Calculations on Y3(SeO3)4F (space group P63) with r²SCAN yield a mean Bader charge on yttrium atoms of 2.34 e, a mean Bader charge on selenium atoms of 2.11 e, a mean Bader charge on oxygen atoms of -1.22 e and a mean Bader charge on fluorine atoms of -0.83 e. Calculations on Sn4Se3S2 (space group C2/m, No. 12) with r2SCAN+rVV10 yield a mean Bader charge on tin atoms of 1.09 e, a mean Bader charge on selenium atoms of -0.82 e and a mean Bader charge on sulfur atoms of -0.95 e. With r2SCAN+U+rVV10, we obtain for MnFeBr6 (space group C2/c, No. 15) a mean Bader charge on manganese atoms of 1.42 e, a mean Bader charge on iron atoms of 1.47 e and a mean Bader charge on bromine atoms of -0.48 e. Calculations on Ca2HgF6 (space group Immm, No. 71) with r²SCAN yield a mean Bader charge on calcium atoms of 1.70 e, a mean Bader charge on mercury atoms of 1.37 e and a mean Bader charge on fluorine atoms of -0.79 e. With r2SCAN+rVV10, we obtain for C16H12N2O5Pb (space group C2/c, No. 15) a mean Bader charge on nitrogen atoms of -1.32 e, a mean Bader charge on hydrogen atoms of 0.08 e, a mean Bader charge on lead atoms of 1.45 e, a mean Bader charge on carbon atoms of 0.40 e and a mean Bader charge on oxygen atoms of -1.25 e. Calculations on C8H8Br2N2O3 (space group Cc, No. 9) with r2SCAN+rVV10 yield a mean Bader charge on carbon atoms of 0.24 e, a mean Bader charge on hydrogen atoms of 0.15 e, a mean Bader charge on oxygen atoms of -0.71 e, a mean Bader charge on nitrogen atoms of -0.40 e and a mean Bader charge on bromine atoms of -0.09 e. With r²SCAN, we obtain for Zr4GeC2 (space group Cmcm, No. 63) a mean Bader charge on zirconium atoms of 1.54 e, a mean Bader charge on germanium atoms of -1.81 e and a mean Bader charge on carbon atoms of -2.18 e. With r2SCAN+rVV10, we obtain for La3SbAs2 (space group Immm, No. 71) a mean Bader charge on lanthanum atoms of 1.65 e, a mean Bader charge on antimony atoms of -1.57 e and a mean Bader charge on arsenic atoms of -1.69 e. With r2SCAN+rVV10, we obtain for FrP7 (space group Pbcm, No. 57) a mean Bader charge on francium atoms of 0.82 e and a mean Bader charge on phosphorus atoms of -0.12 e. Calculations on CaNi3ZnC (space group P6/mmm) with r²SCAN yield a mean Bader charge on calcium atoms of 1.34 e, a mean Bader charge on nickel atoms of -0.08 e, a mean Bader charge on zinc atoms of -0.10 e and a mean Bader charge on carbon atoms of -1.01 e. With r2SCAN+rVV10, we obtain for C6H12N2O8S2 (space group P-1, No. 2) a mean Bader charge on carbon atoms of 0.10 e, a mean Bader charge on hydrogen atoms of 0.41 e, a mean Bader charge on oxygen atoms of -1.40 e, a mean Bader charge on nitrogen atoms of -1.18 e and a mean Bader charge on sulfur atoms of 4.05 e. With r²SCAN, we obtain for Sr2PtSn (space group P21/m, No. 11) a mean Bader charge on strontium atoms of 1.35 e, a mean Bader charge on platinum atoms of -1.66 e and a mean Bader charge on tin atoms of -1.03 e. Calculations on Rb3CuF7 (space group P4/mbm) with r²SCAN yield a mean Bader charge on rubidium atoms of 0.92 e, a mean Bader charge on copper atoms of 1.81 e and a mean Bader charge on fluorine atoms of -0.65 e. Calculations on MgAgAu4 (space group C2/m, No. 12) with r²SCAN yield a mean Bader charge on magnesium atoms of 1.64 e, a mean Bader charge on silver atoms of 0.11 e and a mean Bader charge on gold atoms of -0.44 e. With r2SCAN+rVV10, we obtain for CsK3ZnBi2 (space group P63/mmc, No. 194) a mean Bader charge on cesium atoms of 0.67 e, a mean Bader charge on potassium atoms of 0.74 e, a mean Bader charge on zinc atoms of -0.09 e and a mean Bader charge on bismuth atoms of -1.40 e. Calculations on YSc2Pt (space group Immm, No. 71) with r²SCAN yield a mean Bader charge on yttrium atoms of 1.34 e and a mean Bader charge on platinum atoms of -2.78 e. Calculations on CaZr4Ru5 (space group P4/mmm, No. 123) with r²SCAN yield a mean Bader charge on calcium atoms of 1.23 e, a mean Bader charge on zirconium atoms of 1.55 e and a mean Bader charge on ruthenium atoms of -1.49 e. With r2SCAN+rVV10, we obtain for tin monosulfide (space group Fddd, No. 70) a mean Bader charge on tin atoms of 1.05 e and a mean Bader charge on sulfur atoms of -1.05 e. With r2SCAN+rVV10, we obtain for CsAgCmSe3 (space group Cmcm, No. 63) a mean Bader charge on cesium atoms of 0.80 e, a mean Bader charge on silver atoms of 0.22 e, a Bader partial charge averaged over Cm sites of 1.74 e and a mean Bader charge on selenium atoms of -0.92 e. Calculations on Cs5P5Se12 (space group P-4, No. 81) with r2SCAN+rVV10 yield a mean Bader charge on cesium atoms of 0.81 e, a mean Bader charge on phosphorus atoms of 0.45 e and a mean Bader charge on selenium atoms of -0.52 e. Calculations on Co2Sn13 (space group P-1) with r²SCAN yield a mean Bader charge on cobalt atoms of -0.54 e and a mean Bader charge on tin atoms of 0.08 e. Calculations on 2H-LiNbSe2 with r²SCAN yield a mean Bader charge on lithium atoms of 0.89 e, a mean Bader charge on niobium atoms of 1.36 e and a mean Bader charge on selenium atoms of -1.12 e. With r²SCAN, we obtain for Sr3RhAu (space group P21/c, No. 14) a mean Bader charge on strontium atoms of 1.21 e, a mean Bader charge on rhodium atoms of -1.95 e and a mean Bader charge on gold atoms of -1.68 e. With r²SCAN, we obtain for ReTcO6 (space group Fm-3m, No. 225) a mean Bader charge on rhenium atoms of 3.04 e, a mean Bader charge on technetium atoms of 2.60 e and a mean Bader charge on oxygen atoms of -0.94 e. With r2SCAN+rVV10, we obtain for RbBa4P3O (space group I4/mcm) a mean Bader charge on rubidium atoms of 0.68 e, a mean Bader charge on barium atoms of 1.32 e, a mean Bader charge on phosphorus atoms of -1.51 e and a mean Bader charge on oxygen atoms of -1.43 e. With r²SCAN, we obtain for Mg4SnS6 (space group Cc) a mean Bader charge on magnesium atoms of 1.69 e, a mean Bader charge on tin atoms of 1.58 e and a mean Bader charge on sulfur atoms of -1.39 e. With r2SCAN+U, we obtain for Sr6CoRu2O12 (space group C2/m, No. 12) a mean Bader charge on strontium atoms of 1.60 e, a mean Bader charge on cobalt atoms of 1.45 e, a mean Bader charge on ruthenium atoms of 2.06 e and a mean Bader charge on oxygen atoms of -1.26 e. Calculations on FeHP2O7 (space group P21/c) with r2SCAN+U yield a mean Bader charge on iron atoms of 2.07 e, a mean Bader charge on hydrogen atoms of 0.66 e, a mean Bader charge on phosphorus atoms of 3.90 e and a mean Bader charge on oxygen atoms of -1.50 e. Calculations on BaRh2AsP (space group I4mm, No. 107) with r²SCAN yield a mean Bader charge on barium atoms of 1.30 e, a mean Bader charge on rhodium atoms of -0.21 e, a mean Bader charge on arsenic atoms of -0.43 e and a mean Bader charge on phosphorus atoms of -0.43 e. With r2SCAN+U+rVV10, we obtain for KTlFe2I8 (space group C2/m, No. 12) a mean Bader charge on potassium atoms of 0.84 e, a mean Bader charge on thallium atoms of 0.65 e, a mean Bader charge on iron atoms of 1.15 e and a mean Bader charge on iodine atoms of -0.47 e. Calculations on MgZn2F6 (space group P42/mnm) with r²SCAN yield a mean Bader charge on magnesium atoms of 1.80 e, a mean Bader charge on zinc atoms of 1.53 e and a mean Bader charge on fluorine atoms of -0.81 e. Calculations on CdC7H2O6·3H2O (space group P1, No. 1) with r²SCAN yield a mean Bader charge on cadmium atoms of 1.45 e, a mean Bader charge on hydrogen atoms of 0.51 e, a mean Bader charge on carbon atoms of 0.80 e and a mean Bader charge on oxygen atoms of -1.24 e.